DFT results

ZrPd in P4/nmm
functional: r2SCAN meta-GGA
lowest Γ-point phonon frequency excluding acoustic modes (imaginary reported as negative): 105.3 cm^-1

tetragonal In2BiSe4 in P4/nnc, at T = 600 K
functional: r2SCAN+rVV10
lattice thermal conductivity (kL): 0.94 W m-1 K-1
isotopically pure lattice thermal conductivity: 0.94 W m-1 K-1
lattice thermal conductivity of a polycrystal with 100 nm grains: 0.74 W m-1 K-1
lattice thermal diffusivity (D_lat): 0.69 mm²/s
volumetric heat capacity at constant volume: 1.37 MJ/(m³ K)
anharmonic phonon linewidth as a percentage of phonon frequency (weighted by heat capacity): 4.3

orthorhombic NOF in Pnma
functional: BSE on r2SCAN
linear dichroism at the O 1s absorption edge: 13.82 Mb
BSE core-exciton binding energy of the first O K-edge peak: 6.1 eV

monoclinic K3VO8C in Cm
functional: HSE06 hybrid DFT
calculated energy gap: 4.2 eV

CaAg2Al in Pnma
functional: r2SCAN meta-GGA
lightness in the CIE L*a*b* color space: 85
color coordinate a*: 0.00
CIELAB b* (+ yellow, − blue): -1
CIELAB chroma: 1

cubic Fe4Cu3ErO12 in Im-3
functional: HSE06 hybrid DFT
remark: 4f moments left out
max. abs. magnetic moment per Fe atom (within atomic spheres): 3.97 μ_B

triclinic CuY3O6 in P-1, Cu interstitial (Cu_i), equilibrated with the crystal's decomposition phases
functional: r2SCAN with HSE06 band edges
remark: further charges may be stable
ΔEf(q = +2) with the Fermi energy at the VBM: -0.10 eV
ΔEf(q = +1) with the Fermi energy at the VBM: 1.38 eV

wurtzite-kesterite SnZnAg2S4, (001)-plane biaxial strain: -0.75%
functional: PET-MAD-S 1.6 (machine-learned potential)
lowest Γ-point phonon frequency excluding acoustic modes (imaginary reported as negative): 27.35 cm^-1

trigonal RbHoSe2O8 in P-3
functional: r2SCAN meta-GGA
formation enthalpy: -1.7 eV/atom

trigonal V2Ga4O9 in P-3c1, at T = 300 K
functional: r2SCAN+U
50% thermal conductivity accumulation frequency: 82 cm^-1
90% thermal conductivity accumulation frequency: 202 cm^-1

monoclinic AlGa2AsSe3 in Cm
functional: HSEsol
calculated smallest direct band-gap energy Eg,dir: 1.43 eV
density: 4.75 g/cc
energy above the lowest-energy combination of other phases: 36 meV atom⁻¹

tetragonal NaRbSe(1 0 0) surface in P4/nmm, slab thickness = 12.0 Å
functional: HSEsol
VBM depth below vacuum: 4.3 eV